First-principles data

formula  symmetry  system  theory  remark  VBM depth below vacuum [eV]
Na6Be8O11  P-1  (100) surface, ending in 2 Be over Be, from the bulk band edges  r²SCAN  -  5.20
DyPS4  I41/acd  (112) face, S-terminated, with half a layer of S and S beneath, from the bulk band edges  HSE  4f levels left out  7.27
MgHg4S5  I-4m2  (001) face, terminated by half a layer of Hg, with S, Hg, S, Hg, S and Mg beneath, from the bulk band edges  HSE  -  5.96
hexagonal delafossite AgFeO2  -  (11-20) face, AgFeO2-terminated, with AgFeO2 beneath, from the bulk band edges  r2SCAN+U  -  5.32
double perovskite La2ZnTiO6  -  (010) face, 8.4 Å film  HSE  -  6.67
CsIO3  Pmn21  (100) surface, 13.1 Å film  HSE12s  -  7.01
SrSiO3  Pna21  (010) face, 5.6 Å film  DFT-LDA  -  5.14
Cu2Ga2SeS3  C2  (11-1) face, GaS2-terminated, with Cu beneath, from the bulk band edges  HSE  -  5.93
rutile PbO2  -  (110) face, 7.1 Å film  mTASK  -  7.83
SnSO4  P-1  (010) face, O-terminated, with O and Sn beneath, from the bulk band edges  r2SCAN+rVV10  -  5.98
Zr2SSe3  Pmn21  sheet, 2 layers  DFT-LDA  doubtful  5.83
Cu2MgSnTe4  I-4  (103) face, Te-terminated, with Cu beneath, from the bulk band edges  r2SCAN+rVV10  -  5.26
InNb3O9  P21  (001) face, terminated by 2 O, with In, O and O beneath, from the bulk band edges  r²SCAN  -  7.68
Ba2SnF8  C2/m  (010) face, terminated by 2 F, with Ba2SnF4 beneath, from the bulk band edges  r²SCAN  -  8.03
IrF3  R-3c  (10-10) face, IrF3-terminated, with IrF3 beneath, from the bulk band edges  HSE  -  7.08
GaSe  -  sheet, two layers, parallel, Se over Se  r2SCAN+D3(BJ)  -  5.79